Calculated properties

Formula; Symmetry; Functional; Result
InLa2O7Sb; Imma, orthorhombic; r²SCAN; compression modulus 164 GPa
CuPRu; Pmn21, orthorhombic; r²SCAN; electronic density of states at the Fermi level N(E_F) 0.21 per eV per atom
P42/mnm MoO2(100) on I-4 ZnIn2Se4(100); -; r2SCAN+rVV10; "d_min (film–substrate) 2.10 Å; interface dipole barrier 0.60 eV"
CuK2O6Se2; C2/m, monoclinic; HSE; magnitude of the largest Cu magnetic moment within atomic spheres 0.76 μB